{"formula": "orthorhombic MgCd3Nb4Bi4", "sg": "#38", "xc": "PBEsol", "theoretical bandgap energy [eV]": 0.0}
{"formula": "tetragonal CeBiPuO2", "sg": "#107", "xc": "HSE06", "theoretical bandgap energy [eV]": 0.0}
{"formula": "cubic neptunium bismuthide", "sg": "#225", "xc": "PBEsol+SOC", "theoretical bandgap energy [eV]": 0.0}
{"formula": "MnP-type nickel monosilicide", "xc": "HSEsol", "theoretical bandgap energy [eV]": 0.0, "experiment": "band gap = 0 eV (metallic, no gap)"}